DFT results

rhombohedral CsGdS$_{2}$ [#166], (0001)-oriented surface, outermost layer a half layer of Cs, subsurface S
functional: r2SCAN+rVV10
outer atoms move out from slab middle (Cs): -0.32 Å

monoclinic V$_{5}$Se$_{2}$S$_{2}$ [#12], (001)-oriented surface, film 6.4 angstroms in thickness
functional: DFT-PBEsol
density of states within about 0.2 eV of the Fermi level: 0.881 states/eV per atom
spin polarisation near the Fermi level: 29.92 %
largest spin moment on one atom: 0.980 μB